First-principles data

At the HSE06+SOC level, Ge4SeS3 (Pm) shows an undoped Seebeck coefficient α at 600 K (scattering rate ∝ DOS) of -474 μV/K and an undoped Seebeck coefficient α at 900 K (scattering rate ∝ DOS) of -389 μV/K. According to r²SCAN+SOC, ThTe3 (P2_1/m) (remark: The undoped crystal's own electrons and holes change the coefficient by 10 μV/K or more up to 10¹⁹ per cm³ at 600 K and up to 10²⁰ at 900 K, and the second set's often at heavier doping and lower temperature too. Those values, of which some even have their sign reversed, hang on the gap, and on giving electrons and holes the same relaxation time. r2SCAN usually makes a gap too narrow) has an undoped Seebeck coefficient α at room temperature (scattering rate ∝ DOS) of -261 μV/K, an undoped Seebeck coefficient α at 600 K (scattering rate ∝ DOS) of -350 μV/K and an undoped Seebeck coefficient α at 900 K (scattering rate ∝ DOS) of -336 μV/K. According to HSE06+SOC, IrSbS4 (C2/m) has an undoped Seebeck coefficient α at 900 K (scattering rate ∝ DOS) of -507 μV/K. According to HSE06+SOC, BaSrMgP2 (Cmc2_1) has an undoped Seebeck coefficient α at 900 K (scattering rate ∝ DOS) of -801 μV/K. At the r²SCAN+SOC level, Cu2ZnSiS4 (Pmn21) shows an undoped Seebeck coefficient α at 900 K (scattering rate ∝ DOS) of -982 μV/K. At the HSE06+SOC level, MgAs4 (P4_12_12) shows an undoped Seebeck coefficient α at 900 K (scattering rate ∝ DOS) of -346 μV/K. According to HSE06+SOC, ZnSiAsP (I2_12_12_1) has an undoped Seebeck coefficient α at 900 K (scattering rate ∝ DOS) of -292 μV/K. At the r²SCAN+SOC level, Ba3Cd2Sb4 (C2/m) (remark: The undoped crystal's own electrons and holes change the coefficient by 10 μV/K or more up to 10²⁰ per cm³ at 300 K, up to 10²⁰ at 600 K and up to 10²¹ at 900 K, and the second set's often at heavier doping and lower temperature too. Those values, of which some even have their sign reversed, hang on the overlap, and on giving electrons and holes the same relaxation time. r2SCAN can close a real gap. HSE06 gives these bands no gap) shows an undoped Seebeck coefficient α at room temperature (scattering rate ∝ DOS) of -23 μV/K, an undoped Seebeck coefficient α at 600 K (scattering rate ∝ DOS) of -44 μV/K and an undoped Seebeck coefficient α at 900 K (scattering rate ∝ DOS) of -64 μV/K. According to HSE06+SOC, CaTe2 (I4/mcm) has an undoped Seebeck coefficient α at room temperature (scattering rate ∝ DOS) of 908 μV/K, an undoped Seebeck coefficient α at 600 K (scattering rate ∝ DOS) of 477 μV/K and an undoped Seebeck coefficient α at 900 K (scattering rate ∝ DOS) of 323 μV/K. According to r²SCAN+SOC, Ag2HgSnSe4 (Pmn2_1) (remark: The undoped crystal's own electrons and holes change the coefficient by 10 μV/K or more up to 10¹⁹ per cm³ at 300 K, up to 10²⁰ at 600 K and up to 10²⁰ at 900 K, and the second set's often at heavier doping and lower temperature too. Those values, of which some even have their sign reversed, hang on the gap, and on giving electrons and holes the same relaxation time. r2SCAN usually makes a gap too narrow. HSE06 gives these bands a gap of 0.41 eV) has an undoped Seebeck coefficient α at room temperature (scattering rate ∝ DOS) of -77 μV/K, an undoped Seebeck coefficient α at 600 K (scattering rate ∝ DOS) of -54 μV/K and an undoped Seebeck coefficient α at 900 K (scattering rate ∝ DOS) of -45 μV/K. At the r²SCAN+SOC level, C4H6ClCuN10 (P2/c) (remark: The undoped crystal's own electrons and holes change the coefficient by 10 μV/K or more up to 10¹⁸ per cm³ at 300 K, up to 10²⁰ at 600 K and up to 10²⁰ at 900 K, and the second set's often at heavier doping and lower temperature too. Those values hang on the gap, and on giving electrons and holes the same relaxation time. r2SCAN usually makes a gap too narrow. HSE06 gives these bands a gap of 1.34 eV; The holes are so heavy that they may hop rather than move in bands, which the calculation assumes) shows an undoped Seebeck coefficient α at room temperature (scattering rate ∝ DOS) of 268 μV/K, an undoped Seebeck coefficient α at 600 K (scattering rate ∝ DOS) of 305 μV/K and an undoped Seebeck coefficient α at 900 K (scattering rate ∝ DOS) of 237 μV/K. According to HSE06+SOC, InGaAsP (R3m) has an undoped Seebeck coefficient α at room temperature (scattering rate ∝ DOS) of -962 μV/K, an undoped Seebeck coefficient α at 600 K (scattering rate ∝ DOS) of -518 μV/K and an undoped Seebeck coefficient α at 900 K (scattering rate ∝ DOS) of -352 μV/K.